We ran DFT-r2SCAN on Fe2LaSiC (space group Cmcm, No. 63) and found that its hull distance is 82 meV/atom, its cohesive energy is 5.40 eV/atom, its density of states at the Fermi energy is 0.39 per eV per atom, its γ_band is 4.60 mJ/(mol K²) and its ρ is 6.40 g cm⁻³.